At the r²SCAN level, SmPdIn [P-62m] shows an energy above the convex hull of 0.0 meV atom⁻¹, a DOS at EF of 0.88 per eV per atom, a γ_bare of 6.24 mJ/(mol K²) and a mass per unit volume of 9.13 g/cm3.
According to r²SCAN, Zn8Mg3Sc [R3m] has an energy above the convex hull of 16 meV atom⁻¹, an atomisation energy per atom of 1.96 eV per atom, a DOS at EF of 0.34 per eV per atom, a γ_bare of 9.6 mJ/(mol K²) and a mass per unit volume of 5.48 g/cm3.
According to r²SCAN, AgPt8Ca3 [R3m] has an energy above the convex hull of 0.0 meV atom⁻¹, an atomisation energy per atom of 5.37 eV per atom, a DOS at EF of 0.58 per eV per atom, a γ_bare of 16.6 mJ/(mol K²), a mass per unit volume of 13.56 g/cm3 and a formation energy per atom including spin-orbit coupling of -0.800 eV per atom.
According to r²SCAN, Cu3IrLa4 [Pmm2] has an energy above the convex hull of 42 meV atom⁻¹, an atomisation energy per atom of 4.65 eV per atom, a DOS at EF of 0.80 per eV per atom, a γ_bare of 15.12 mJ/(mol K²), a mass per unit volume of 7.84 g/cm3 and a formation energy per atom including spin-orbit coupling of -0.328 eV per atom.